Q: What does r2SCAN+D3(BJ) give for Ca4Bi3SbSe8F4 (No. 107)?
A: The unit cell volume is 929.7 Å³ and the number of formula units Z is 2.

Q: What does EAM (force field) give for MoPt2Ni (No. 123)?
A: The unit cell volume is 56.69 Å³ and the number of atoms in the cell is 4.

Task: estimate the r2SCAN+rVV10 result for KCu8Se8 (I4/mmm).
Answer: volume of the conventional unit cell 663.7 Å³ and number of formula units Z 2

Q: What does DFT-LDA give for hcp Sn (P63/mmc)?
A: The unit cell volume (2 atoms) is 50.99 Å³.

Task: estimate the r²SCAN result for BaCoSO (No. 11).
Answer: volume of the unit cell 153.3 Å³ and number of atoms in the cell 8

Task: estimate the HSE result for CaLaPd6Au4 (No. 71).
Answer: volume of the unit cell (24 atoms) 464.8 Å³

Task: estimate the PET-MAD-S 1.6 (machine-learned potential) result for InGaSbAs (No. 9).
Answer: volume of the conventional unit cell 455.4 Å³, number of atoms in the cell 16 and volume per atom 28.46 Å³

Q: What does optB86b-vdW give for CaAlAs (No. 139)?
A: The unit cell volume is 257.6 Å³ and the number of atoms in the cell is 12.

Task: estimate the DFT-LDA result for PdPb2 (I4/mcm).
Answer: volume of the conventional unit cell (Z = 4) 271.4 Å³ and volume per atom 22.61 Å³

Task: estimate the r2SCAN+rVV10 result for V2RuBeP2 (No. 115).
Answer: cell volume 70.74 Å³ and number of atoms in the cell 6

Q: What does HSE give for PbSi4C (No. 44)?
A: The cell volume V (12 atoms) is 229.5 Å³.

Q: What does MACE-MPA-0 (machine-learned potential) give for HfRhCoGa (No. 216)?
A: The unit cell volume (Z = 4) is 233.5 Å³.

Q: What does r²SCAN give for Cs3Er2Sb3 (No. 63)?
A: The cell volume is 1415 Å³ and the number of atoms in the cell is 32.

Q: What does MACE-MPA-0 (machine-learned potential) give for Sn2Ge3Te5 (No. 12)?
A: The volume of the conventional unit cell is 584.2 Å³, the number of formula units Z is 2 and the volume per atom is 29.21 Å³.

Q: What does SG4 give for VPd5Zn (P4/mmm)?
A: The cell volume is 104.0 Å³ and the number of formula units Z is 1.

Task: estimate the HSE result for PNO (No. 9).
Answer: unit-cell volume (Z = 4) 153.3 Å³